First-principles data

crystal, symmetry, theory, remark, total spin moment [μB/formula unit]
Ti₃CrZn₂C, "Fd3̄m, cubic", DFT-PBE, another spin order may be lower, 1.99
RuNi₂Pt₂Pd, "I4̄m2, tetragonal", DFT (r2SCAN), doubtful; another spin order may be lower, 2.08